{"formula": "cubic PtRhScMg", "sg": "F4̄3m", "xc": "DFT (r2SCAN)", "unit-cell volume (16 atoms) [Å³]": 256.5}
{"formula": "orthorhombic InZn₂Cu₃Hf₃Mg₃", "sg": "Imm2", "xc": "BEEF-vdW", "unit-cell volume [Å³]": 425.1, "number of atoms in the cell": 24}
{"formula": "orthorhombic NbHf₂ZrSi₄", "sg": "Pmmm", "xc": "MACE-MPA-0 (machine-learned potential)", "unit-cell volume [Å³]": 139.2, "number of formula units Z": 1}
{"formula": "orthorhombic HgCaBaF₆", "sg": "Imm2", "xc": "SevenNet-l3i5 (machine-learned potential)", "unit-cell volume [Å³]": 295.4, "number of formula units Z": 2, "volume per atom [Å³]": 16.41}